crystal & symmetry & theory & result \\
\hline
NbCuF$_{8}$ & #13 & r²SCAN & unit cell volume (20 atoms) 266.0 Å³ \\
CdPbSSe & #123 & r²SCAN & unit cell volume (4 atoms) 100.2 Å³ \\
CoLi$_{2}$O$_{2}$ & #164 & HSE06 & unit cell volume (5 atoms) 42.50 Å³ \\
GeSbSe & #52 & PBE+D3(BJ) & unit cell volume 690.1 Å³; number of atoms in the cell 24 \\
CoNiGeSi & P4mm & PET-OMat-S (machine-learned potential) & unit cell volume 49.05 Å³; number of atoms in the cell 4; volume per atom 12.26 Å³ \\
Pt$_{3}$CaS$_{4}$ & #223 & r²SCAN & unit cell volume (16 atoms) 291.5 Å³; volume per atom 18.22 Å³ \\
Sn$_{5}$C & #156 & r2SCAN+rVV10 & unit cell volume (6 atoms) 170.1 Å³; volume per atom 28.36 Å³ \\
Mg2HgCdS4 & I-42m & r2SCAN+rVV10 & unit cell volume 380.3 Å³; number of formula units Z 2 \\
BaSrMg4 & P63mc & r²SCAN & unit cell volume 392.3 Å³; number of formula units Z 2 \\
Tl & Im-3m & PET-MAD-S 1.6 (machine-learned potential) & unit cell volume (2 atoms) 61.07 Å³; volume per atom 30.54 Å³ \\
InAlSc$_{2}$N$_{4}$ & #25 & SevenNet-l3i5 (machine-learned potential) & unit cell volume 90.23 Å³; number of formula units Z 1; volume per atom 11.28 Å³ \\
FeAlO2(OH)2 & Fdd2 & r2SCAN+rVV10 & unit cell volume (Z = 8) 483.2 Å³ \\